crystal  symmetry  method  remark  result
intermetallic HfCdGa2  #123  MACE-MPA-0 (machine-learned potential)  -  unit-cell volume 73.14 Å³; number of formula units Z 1
titanium mercury oxide (Ti6Hg2O3)  #164  r2SCAN meta-GGA  -  unit-cell volume 149.9 Å³; number of atoms in the cell 11
Sc2CuAg  P4/mmm  OFR2  -  unit-cell volume (Z = 1) 72.27 Å³; volume per atom 18.07 Å³
bismuth tin telluride (Bi2SnTe4)  #166  rev-vdW-DF2  -  unit-cell volume (hexagonal axes, Z = 3) 713.0 Å³
intermetallic Mo2WSn6  #21  r2SCAN meta-GGA  -  unit-cell volume 350.1 Å³; number of formula units Z 2
Pb2Sn4S3Se3  Pm  rSCAN  -  unit-cell volume 327.2 Å³; number of formula units Z 1; volume per atom 27.27 Å³
Fe  P6/mmm  MEAM (force field)  -  unit-cell volume (3 atoms) 35.77 Å³; volume per atom 11.92 Å³
Ba3ZnP2Te  P4/mmm  MACE-MPA-0 (machine-learned potential)  -  unit-cell volume (Z = 1) 258.8 Å³
ScInZr2O4  Cmmm  HSE06 hybrid DFT  -  unit-cell volume (Z = 2) 209.3 Å³
Cu2In2SeS3  #5  r2SCAN meta-GGA  -  unit-cell volume 352.0 Å³; number of formula units Z 2
SOCl2·H2O  #4  r2SCAN+D4  -  unit-cell volume 238.8 Å³; number of atoms in the cell 14
magnesium cadmium mercury telluride (MgCdHgTe3)  #44  PET-MAD-S 1.6 (machine-learned potential)  -  unit-cell volume 417.4 Å³; number of atoms in the cell 12
As4S3O  P1  PET-OMAD-S+D3(BJ) (machine-learned potential)  -  unit-cell volume 154.1 Å³; number of formula units Z 1; volume per atom 19.26 Å³
Pb4SnS3Se2  #139  r2SCAN meta-GGA  -  unit-cell volume (Z = 2) 549.1 Å³
zinc telluride  #186  Stillinger-Weber (force field)  -  unit-cell volume 227.1 Å³; number of formula units Z 4
intermetallic RuCuAl4  #166  DFT (PBEsol)  -  unit-cell volume (hexagonal axes) 292.9 Å³; number of atoms in the cell 18; volume per atom 16.27 Å³
MnCo2Cu4Pt  Fmm2  MACE-MPA-0 (machine-learned potential)  -  unit-cell volume 402.6 Å³; number of atoms in the cell 32
RbBa2SbS5  #140  r2SCAN meta-GGA  -  unit-cell volume 1088 Å³; number of formula units Z 4; volume per atom 30.22 Å³
manganous oxide  #166  DFT (PBE)  -  unit-cell volume (hexagonal axes) 65.42 Å³; number of formula units Z 3
In2Ga2S2TeSe  Pm  PET-MAD-S 1.6 (machine-learned potential)  doubtful: it relaxed to a cell whose proportions differ from the given one's by over 8%  unit-cell volume 215.5 Å³; number of formula units Z 1; volume per atom 26.93 Å³
Cr2Ag2SbS6  #12  MACE-MPA-0 (machine-learned potential)  -  unit-cell volume 500.0 Å³; number of formula units Z 2; volume per atom 22.73 Å³
intermetallic LiSrBi  #194  SOGGA11  -  unit-cell volume (Z = 2) 181.9 Å³; volume per atom 30.32 Å³
2H-cadmium diiodide  -  r2SCAN+rVV10  -  unit-cell volume (3 atoms) 108.1 Å³
lithium palladium hydride (Li2PdH6)  #225  r2SCAN+rVV10  -  unit-cell volume 291.2 Å³; number of atoms in the cell 36
ZnIn2SnN4  Pmm2  DFT (PBEsol)  -  unit-cell volume (Z = 1) 115.9 Å³; volume per atom 14.49 Å³
lithium hexafluoroplatinate(IV)  #136  r2SCAN+rVV10  -  unit-cell volume 191.2 Å³; number of atoms in the cell 18
intermetallic ZrRh  #63  PET-OMat-S (machine-learned potential)  -  unit-cell volume 146.2 Å³; number of atoms in the cell 8
tantalum chloride (Ta2Cl)  #12  DFT (PBEsol)  -  unit-cell volume (6 atoms) 103.3 Å³
InS  P-6m2  PBE+D3(BJ)  -  unit-cell volume (8 atoms) 209.4 Å³
potassium silver yttrium fluoride (KAgY2F8)  #11  r2SCAN meta-GGA  -  unit-cell volume 322.1 Å³; number of formula units Z 2
vanadium niobium selenide (VNbSe4)  #14  DFT (PBEsol)  -  unit-cell volume 238.7 Å³; number of formula units Z 2
Mg2(O2)Cl2  P-3m1  r2SCAN+rVV10  -  unit-cell volume (6 atoms) 92.40 Å³; volume per atom 15.40 Å³